formula & space group & system & method & remark & result \\
\hline
alpha-quartz GeO2 & P3_121 & Y on the Ge site next to Al on the Ge site (Y_Ge–Al_Ge) & HSE06 & Al_Ge–Y_Ge can rearrange into a lower defect; the host may rearrange around Al_Ge–Y_Ge(+2) & metastable (2+/+) CTL above the VBM 0.36 eV; metastable (2+/+) CTL below the CBM 5.11 eV \\
tetragonal SrMoO4 & - & missing O atom (v_O) & r2SCAN with HSE06 band edges & further charges may be stable & emission linewidth at 300 K for electron capture by the +2 charge state 0.72 eV \\
Cs2TeN2 & R-3m & - & MACE-MPA-0 (machine-learned potential) & - & lowest optical-branch frequency at the BZ center (negative for an imaginary mode) 27.64 cm^-1 \\
Fm-3m Au(100) on F-43m Li2AgSb(100) & - & - & r2SCAN+rVV10 with HSE06 band edges & this method failed a lab check: a barrier's change between two metals on one substrate & φ_Bn 1.04 eV; φ_Bp -0.375 eV \\